Compound; Symmetry; Functional; S_vib(50 K) [J/(mol K)]; S_vib(100 K) [J/(mol K)]; S_vib(200 K) [J/(mol K)]; S_vib(298 K) [J/(mol K)]; S_vib(600 K) [J/(mol K)]; S_vib(1000 K) [J/(mol K)]
K3Gd(PO4)2; P21/m; DFT (r2SCAN); 25; 92; 213; 307; 505; 671
Y2CSe; R3m; DFT (r2SCAN); 7.6; 33.2; 80.4; 114.4; 180.0; 230.0